According to DFT-r2SCAN, Cu4TiSe4 (copper titanium selenide) (I-42m, no. 121) has a wavenumber of the lowest-lying optical phonon at the Brillouin zone centre (negative if imaginary) of 68.32 cm⁻¹ and a lattice thermal conductivity perpendicular to the c axis at 300 K of 3.442 W m⁻¹ K⁻¹.
At the r2SCAN+D3(BJ) level, gamma-GaSe (R3m, no. 160) (under +1.5% shear between [11-20] and [1-100]) shows a wavenumber of the lowest-lying optical phonon at the Brillouin zone centre (negative if imaginary) of 59.22 cm⁻¹.
At the rVV10 level, PtSeSO8 (Cm, no. 8) shows a wavenumber of the lowest-lying optical phonon at the Brillouin zone centre (negative if imaginary) of 75.24 cm⁻¹.
At the rev-vdW-DF2 level, HfPtS2Se2 (Cm, no. 8) (remark: doubtful: the cells may differ in a second way, such as a distortion that only some of them made, so their differences needn't come from the stated change) shows a wavenumber of the lowest-lying optical phonon at the Brillouin zone centre (negative if imaginary) of 63.01 cm⁻¹, a lattice thermal conductivity (κ_xx + κ_yy + κ_zz)/3 at 300 K of 7.547 W m⁻¹ K⁻¹ and a Tr(κ_L)/3 at 300 K with zero isotopic mass variance of 7.659 W m⁻¹ K⁻¹.
At the MACE-MPA-0 (machine-learned potential) level, LaIr2B2C (I4/mmm) shows a wavenumber of the lowest-lying optical phonon at the Brillouin zone centre (negative if imaginary) of 70.32 cm⁻¹.
According to DFT-HSE06, ordered In0.5Al0.25Ga0.25P0.5Sb0.5 (Cm, no. 8) (-2.4% (010) biaxial strain, out-of-plane dimension fixed) has a wavenumber of the lowest-lying optical phonon at the Brillouin zone centre (negative if imaginary) of 41.79 cm⁻¹.
At the DFT-PBEsol level, the Hf-W-Ga compound HfWGa4 (F-43m, no. 216) shows a wavenumber of the lowest-lying optical phonon at the Brillouin zone centre (negative if imaginary) of -25.54 cm⁻¹.
At the optB88-vdW level, CaB2GeO6 (R-3, no. 148) shows a wavenumber of the lowest-lying optical phonon at the Brillouin zone centre (negative if imaginary) of 187.7 cm⁻¹.
According to MACE-MPA-0 (machine-learned potential), CaZnRuSi2 (calcium zinc ruthenium silicide) (I-4m2, no. 119) has a wavenumber of the lowest-lying optical phonon at the Brillouin zone centre (negative if imaginary) of 123.9 cm⁻¹.
At the GFN1-xTB (tight binding) level, ZrSe3 (P21/m) (-2% uniaxial strain along [010]) shows a wavenumber of the lowest-lying optical phonon at the Brillouin zone centre (negative if imaginary) of 48.65 cm⁻¹.
According to SevenNet-l3i5 (machine-learned potential), AgCu (I41/amd) has a wavenumber of the lowest-lying optical phonon at the Brillouin zone centre (negative if imaginary) of 105.5 cm⁻¹.
According to optB88-vdW, the Zr-Cr-Mn compound ZrCr2Mn (F-43m, no. 216) has a wavenumber of the lowest-lying optical phonon at the Brillouin zone centre (negative if imaginary) of 227.6 cm⁻¹.
At the DFT-PBEsol level, SrPbSe2 (strontium lead selenide) (P4/mmm, no. 123) shows a wavenumber of the lowest-lying optical phonon at the Brillouin zone centre (negative if imaginary) of 39.52 cm⁻¹.
At the SevenNet-l3i5 (machine-learned potential) level, Er2BiTe (erbium bismuth telluride) (R-3m, no. 166) shows a wavenumber of the lowest-lying optical phonon at the Brillouin zone centre (negative if imaginary) of 62.70 cm⁻¹.
At the PET-OMat-S (machine-learned potential) level, ordered Hg0.5Zn0.5Se (Pmc21, no. 26) (in the unit cell of HgCdSe2) shows a wavenumber of the lowest-lying optical phonon at the Brillouin zone centre (negative if imaginary) of 25.08 cm⁻¹.
According to DFT-PBEsol, PbGe9 (R3m) has a wavenumber of the lowest-lying optical phonon at the Brillouin zone centre (negative if imaginary) of 28.14 cm⁻¹.
At the rVV10 level, SnSeS (P2/m, no. 10) shows a wavenumber of the lowest-lying optical phonon at the Brillouin zone centre (negative if imaginary) of 59.83 cm⁻¹.
At the DFT-PBEsol level, LaNiGe3 (lanthanum nickel germanide) (I4mm, no. 107) shows a wavenumber of the lowest-lying optical phonon at the Brillouin zone centre (negative if imaginary) of 106.7 cm⁻¹.
At the DFT-r2SCAN level, Cu2CdPbS2Te2 (Fmm2, no. 42) (P = 2 GPa) shows a wavenumber of the lowest-lying optical phonon at the Brillouin zone centre (negative if imaginary) of 44.39 cm⁻¹.
At the rVV10 level, HgB2C8As8 (P-3m1, no. 164) shows a wavenumber of the lowest-lying optical phonon at the Brillouin zone centre (negative if imaginary) of -31.35 cm⁻¹.
At the MACE-MPA-0 (machine-learned potential) level, K3CeAs2S8 (P21/c, no. 14) shows a wavenumber of the lowest-lying optical phonon at the Brillouin zone centre (negative if imaginary) of 14.27 cm⁻¹.
According to DFT-PBEsol, SrAl2S4 (I422) has a wavenumber of the lowest-lying optical phonon at the Brillouin zone centre (negative if imaginary) of 60.91 cm⁻¹, a mean high-frequency relative permittivity of 4.851, a polarization-averaged long-wavelength refractive index of 2.202 and an extraordinary minus ordinary refractive index of 0.122.
At the DFT-PBEsol level, PbSiO4 (P2221, no. 17) shows a wavenumber of the lowest-lying optical phonon at the Brillouin zone centre (negative if imaginary) of -63.25 cm⁻¹.
At the PET-OMat-S (machine-learned potential) level, CsCdSbCl6 (P312, no. 149) shows a wavenumber of the lowest-lying optical phonon at the Brillouin zone centre (negative if imaginary) of 30.77 cm⁻¹.
According to PET-OMat-S (machine-learned potential), YSc3In2N6 (yttrium scandium indium nitride) (P3m1, no. 156) (+1.5% biaxial strain parallel to (10-10)) has a wavenumber of the lowest-lying optical phonon at the Brillouin zone centre (negative if imaginary) of 65.33 cm⁻¹.
According to DFT-r2SCAN, ordered Hg0.4Zn0.6S0.4Te0.6 (R3m, no. 160) (+1% (10-10) biaxial strain, out-of-plane dimension fixed) has a wavenumber of the lowest-lying optical phonon at the Brillouin zone centre (negative if imaginary) of 19.69 cm⁻¹.
At the DFT-r2SCAN level, Ba2ZrSnN4 (barium zirconium tin nitride) (I-4, no. 82) shows a wavenumber of the lowest-lying optical phonon at the Brillouin zone centre (negative if imaginary) of 96.98 cm⁻¹, a mean high-frequency relative permittivity of 5.968, a polarization-averaged long-wavelength refractive index of 2.443 and an extraordinary minus ordinary refractive index of -0.150.
According to DFT-HSE06, the Ba-Mg-Cu compound BaMg2Cu2 (I4/mmm, no. 139) (uniaxially strained by +1.5% along [001]) has a wavenumber of the lowest-lying optical phonon at the Brillouin zone centre (negative if imaginary) of 88.59 cm⁻¹.
According to PET-OMAD-S (machine-learned potential), the Y-Au-Cu compound YAuCu (I4mm, no. 107) has a wavenumber of the lowest-lying optical phonon at the Brillouin zone centre (negative if imaginary) of 98.02 cm⁻¹.
According to DFT-PBEsol, TiY3N4 (Pm) has a wavenumber of the lowest-lying optical phonon at the Brillouin zone centre (negative if imaginary) of 87.30 cm⁻¹.
At the DFT-PBEsol level, CdHg2SeTe2 (P3m1, no. 156) shows a wavenumber of the lowest-lying optical phonon at the Brillouin zone centre (negative if imaginary) of 20.89 cm⁻¹.
According to GFN1-xTB (tight binding), Ga4BAs5 (R3m, no. 160) has a wavenumber of the lowest-lying optical phonon at the Brillouin zone centre (negative if imaginary) of 36.03 cm⁻¹.